{"compound": "Ni1.5Fe0.5GeO4", "space_group": "Fd-3m", "system": "random alloy", "method": "r2SCAN+U", "formation energy per atom [eV/atom]": -1.62}
{"compound": "La₄YSi₂O₁₂", "space_group": "Cm, #8", "method": "SevenNet-0 (machine-learned potential)", "formation energy per atom [eV/atom]": -3.15}
{"compound": "Na3Ni5O10", "space_group": "P-1", "method": "r2SCAN+U", "formation energy per atom [eV/atom]": -1.19}
{"compound": "Sr₂NiIr₂", "space_group": "P4/mbm, #127", "method": "r2SCAN", "formation energy per atom [eV/atom]": -0.01}